Computed values

- O6Rb2Si2Zn in C2221: hybrid DFT (HSE06) computed Eg^dir 5.93 eV, computed SOC-corrected band gap 5.89 eV
- Ag5F8Pd in I-4: DFT (r2SCAN) nearest-neighbour bond length d(Pd–F) 1.99 angstrom, nearest-neighbour bond length d(Ag–F) 2.20 angstrom
- Bi3InTe4 in Pm: r²SCAN+rVV10, from the Fermi surface average plasma frequency ωp 0.98 eV
- Sr2Zr3O8 in C2/m: DFT (r2SCAN) average volume per atom 15 Å^3/atom
- Ru3Al on amorphous ZrO2: DFT (r2SCAN) (remark: a learned potential made the glass) vacuum work function of the electrode cleaved from the insulator 4.357 eV, work of separation W_sep without relaxation 2.331 J m-2
- In2Mg6Zn in P-62m: DFT (r2SCAN) intraband plasma frequency 5.93 eV, rms band velocity at the Fermi level 8.38 ×10⁵ m/s, resistivity–mean free path product (ρλ) 12.7 ×10⁻¹⁶ Ω m², minimum plasma frequency 5.02 eV, Drude plasma energy (maximum over directions) 7.44 eV, ρλ product along the best axis 9.43 ×10⁻¹⁶ Ω m²
- O4PbZr in I41md: MACE-MPA-0 (machine-learned potential) GH 60.27 GPa, VRH Young's modulus 159.0 GPa, single-crystal elastic constant C11 294.4 GPa, single-crystal elastic constant C12 5.41 GPa, single-crystal elastic constant C13 117.4 GPa, single-crystal elastic constant C33 272.9 GPa
- Al0.37In0.35Sn0.28O1.64 glass: r²SCAN+rVV10 (remark: a learned potential made the glass) mass per unit volume 5.726 g/cm³, Young's modulus of elasticity 132.453 GPa, mean cation coordination number 5.330, mean bond length ⟨d⟩ 2.021 angstrom, ΔE_form -2.277 eV/atom
- Cu2HgO4 in I41/a: HSE06 with spin–orbit coupling relaxation-time-normalized electrical conductivity of the undoped crystal at 900 K 0.00076 ×10¹⁸ per Ω m s
- IOTm in P4/nmm, at 300 K: r²SCAN+rVV10 median heat-carrier MFP 13 nm, median speed of heat-carrying phonons 2.2 km/s, median lifetime of heat-carrying phonons 6.3 ps
- FeSe2Zn in P-4m2: rVV10 (remark: not the ground state) average volume per atom 22 Å^3/atom
- Zn3Zr2 in Fdd2: DFT (r2SCAN) magnetization M 0.0 μB/atom
- GeInLa2 in Amm2: DFT (r2SCAN) bulk modulus B0 58 GPa
- Al4Mo(0 0 1) surface in I4/m, 10.5 Å film: HISS electron work function 4.4 eV
- SiOxNy glass (N/(N+O) = 0.15): r²SCAN+rVV10 (remark: a learned potential made the glass) Cahill-Watson-Pohl minimum thermal conductivity at T = 300 K 1.2 W/mK, high-temperature limit of the Cahill-Pohl minimum thermal conductivity 1.4 W/mK, longitudinal sound velocity 6.79 km/s, shear wave speed 4.04 km/s
- Cu2PuRb2Te4 in C2/m: r²SCAN+rVV10 size of the spin moment per plutonium atom with spin-orbit interaction included 4.50 μ_B, net spin moment with SOC 4.21 μB per formula unit
- NaCrSeS in R3m: DFT (r2SCAN) per-axis rms displacement of Na atoms from equilibrium at 0 K 0.069 angstrom, per-axis rms displacement of Cr atoms from equilibrium at 0 K 0.042 angstrom, per-axis rms displacement of Se atoms from equilibrium at 0 K 0.040 angstrom, per-axis rms displacement of S atoms from equilibrium at 0 K 0.050 angstrom
- O5Ru2Zn2 in P1: DFT (r2SCAN) computed energy gap 0.0 eV
- C10H6B2N4F4 in C2/m: r²SCAN+rVV10 shifted to the HSE06 gap 589 nm refractive index for polarization 51° off the c-axis 1.47, n (E ∥ b, λ = 589 nm) 1.72, index of refraction at 38° to the a-axis for a wavelength of 589 nm 2.07
- In0.1429Ga0.1429Zn0.1429O0.5714 glass, W at the In position (W_In), mean over sites: DFT (r2SCAN) (remark: the same calculation in HSE06 failed its lab check; a learned potential made the glass) (3+/2+) thermodynamic transition level above the valence band edge 1.74 eV
- ScHf2Co in Cmcm: DFT (r2SCAN) Sc 3d partial density of states at the Fermi level per eV per Sc atom 1.06, Hf 5d partial density of states at the Fermi level per eV per Hf atom 0.78, Co 3d partial density of states at the Fermi level per eV per Co atom 0.56
- Ba2InPt4Sb3 in P-4m2: DFT (r2SCAN) real relative permittivity (n² − k²) at 633 nm -2.9, imaginary part of the dielectric constant at a wavelength of 633 nm 16
- Ca4MnN8Ta3 in R-3m: r²SCAN with spin–orbit coupling μ_orb of Ta (spins ∥ c) -0.003 μ_B, Ta orbital magnetic moment (spin quantization axis along [210]) -0.005 μ_B
- CaAgBiF6 in P42nm: hybrid DFT (HSE06) computed energy gap 5.1 eV